Computed values

Al2 Ga1 Ti2 W1 (C2/m, No. 12) was studied in PET-OMat-S (machine-learned potential), where its cell volume (Z = 2) equals 195.2 Å³.
Within HISS, Ge1 Ni1 Sn2 Sr1 (I4mm, No. 107) is found to have a unit cell volume of 221.5 Å³ and a number of formula units Z of 2.
Within r²SCAN+rVV10, As1 In3 Se3 (Pmm2, No. 25) is found to have a volume of the unit cell (Z = 1) of 204.5 Å³.
Within PET-OMAD-S (machine-learned potential), vanadium pentoxide (V2O5) (Pbam, No. 55) is found to have a volume of the unit cell (14 atoms) of 195.4 Å³ and a volume per atom of 13.96 Å³.
Within GGA-PBEsol, iron(III) tantalate (FeTaO4) (C2/m, No. 12) is found to have a unit cell volume (Z = 4) of 307.4 Å³.
Within r2SCAN meta-GGA, C9 Ge7 (P3m1, No. 156) is found to have a cell volume V (16 atoms) of 182.3 Å³.
HgZn2SSe2 (Imm2) was studied in GGA-PBEsol, where its volume of the unit cell (Z = 2) equals 279.9 Å³.
Within r²SCAN+D3(BJ)-ATM, At1 Ca2 O6 Rb1 (R-3, No. 148) is found to have a unit cell volume (hexagonal axes) of 498.4 Å³, a number of formula units Z of 3 and a volume per atom of 16.61 Å³.